FrAgAt$_2$ (space group P4/nmm); r2SCAN+rVV10; magnetic moment: 0.00 μB/formula unit
FeBrCl$_2$ (space group Pnnm); r2SCAN+U+rVV10; total magnetization per formula unit: 0.00 Bohr magnetons
VGe$_2$Bi (space group R3m); r2SCAN+rVV10 (remark: another spin order may be lower); magnetic moment: 1.75 μB/formula unit
Ti4O5 (space group I4/m); r2SCAN+U; magnetic moment: 0.00 μB per formula unit
CsPbSb (space group P$\bar{4}$m2); r2SCAN+rVV10; magnetic moment: 0.00 μB per formula unit
TaSeS (space group Pm); r²SCAN; total magnetization per formula unit: 0.00 Bohr magnetons
Sb2IrCoO6 (space group P4mm); LDA (remark: another spin order may be lower); total magnetic moment per formula unit: 2.09 μB
YO(OH) (space group Pmn2$_1$); r2SCAN+rVV10; net magnetic moment: 0.00 μB per formula unit
Li$_2$Sr$_8$O(O$_2$)$_8$ (space group I4/mmm); r²SCAN; total spin moment per formula unit: 0.00 μB
Y$_3$Al$_3$Cr$_2$O$_{12}$ (space group Ia$\bar{3}$d); r2SCAN+U (remark: the magnetic order is undecided); total magnetization per formula unit: 6.0 Bohr magnetons
L21 ScCo$_2$Ge; r²SCAN; total spin moment: 0.00 μB per formula unit
Zn$_4$SbPI$_2$ (space group I$\bar{4}$); r²SCAN; total spin moment per formula unit: 0.00 μB